Calculated properties

ZrCoNi (No. 63) was studied in HISS, where its theoretical band gap equals 0.00 eV.
NbCoRuIn (No. 216) was studied in r²SCAN, where its interband ε2 (3 eV) equals 33 and its interband ε2 (5 eV) equals 9.7.
Within r2SCAN+rVV10, Bi3AsS3 (No. 11) is found to have an energy of formation of -0.27 eV/atom.
Y2Ti2Si2C (No. 139) was studied in r²SCAN, where its plasma frequency equals 2.13 eV, its rms Fermi velocity equals 2.62 ×10⁵ m/s, its resistivity times mean free path equals 34.1 ×10⁻¹⁶ Ω m², its lowest plasma frequency equals 2.08 eV, its highest plasma frequency equals 2.22 eV and its resistivity times mean free path along best axis equals 32.7 ×10⁻¹⁶ Ω m².